Calculated properties

La2Mg3Pt2Al (No. 8)
functional: DFT-r2SCAN
ΔE_hull: 9 meV per atom
cohesion energy: 4.30 eV per atom
density of states at the Fermi level: 0.47 per eV per atom
band-structure Sommerfeld coefficient γ_band: 8.88 mJ/(mol K²)
theoretical density: 7.02 g/cm^3
spin-orbit-corrected formation energy per atom: -0.799 eV per atom

Hf2Al3 (Fdd2)
functional: DFT-r2SCAN
ΔE_hull: 20 meV per atom
cohesion energy: 5.18 eV per atom
density of states at the Fermi level: 0.45 per eV per atom
band-structure Sommerfeld coefficient γ_band: 5.25 mJ/(mol K²)
theoretical density: 8.10 g/cm^3
spin-orbit-corrected formation energy per atom: -0.482 eV per atom
experiment: density 8.036 g/cm³ (X-ray)

La4PTe3 (No. 166)
functional: r2SCAN+rVV10
ΔE_hull: 11 meV per atom
cohesion energy: 5.37 eV per atom
density of states at the Fermi level: 0.50 per eV per atom
band-structure Sommerfeld coefficient γ_band: 9.36 mJ/(mol K²)
theoretical density: 6.27 g/cm^3
spin-orbit-corrected formation energy per atom: -1.866 eV per atom

Pd6InGe (No. 123)
functional: DFT-r2SCAN
ΔE_hull: 62 meV per atom
cohesion energy: 4.27 eV per atom
density of states at the Fermi level: 0.67 per eV per atom
band-structure Sommerfeld coefficient γ_band: 12.64 mJ/(mol K²)
theoretical density: 11.14 g/cm^3

HfNi4Pt (No. 216)
functional: DFT-r2SCAN
ΔE_hull: 0.0 meV per atom
cohesion energy: 5.63 eV per atom
density of states at the Fermi level: 0.63 per eV per atom
band-structure Sommerfeld coefficient γ_band: 8.82 mJ/(mol K²)
theoretical density: 13.4 g/cm^3
spin-orbit-corrected formation energy per atom: -0.516 eV per atom

SrRuIrB2 (No. 119)
functional: DFT-r2SCAN
ΔE_hull: 18 meV per atom
cohesion energy: 6.07 eV per atom
density of states at the Fermi level: 0.30 per eV per atom
band-structure Sommerfeld coefficient γ_band: 3.60 mJ/(mol K²)
theoretical density: 8.01 g/cm^3
spin-orbit-corrected formation energy per atom: -0.541 eV per atom

GdCuAs2 (P4/nmm)
functional: DFT-r2SCAN
ΔE_hull: 0.0 meV per atom
cohesion energy: 4.33 eV per atom
density of states at the Fermi level: 0.22 per eV per atom
band-structure Sommerfeld coefficient γ_band: 2.04 mJ/(mol K²)
theoretical density: 8.09 g/cm^3

YScNi2Al (No. 44)
functional: DFT-r2SCAN
ΔE_hull: 20 meV per atom
cohesion energy: 4.74 eV per atom
density of states at the Fermi level: 0.59 per eV per atom
band-structure Sommerfeld coefficient γ_band: 6.95 mJ/(mol K²)
theoretical density: 5.32 g/cm^3